Calculations on AuMn (Pm-3m, #221) with PET-OMat-S (machine-learned potential) (remark: not the ground state) yield a conventional cell volume (Z = 1) of 33.13 Å³.

Calculations on CrIrGa (P-62m, #189) with DFT-r2SCAN yield a conventional cell volume (9 atoms) of 127.4 Å³.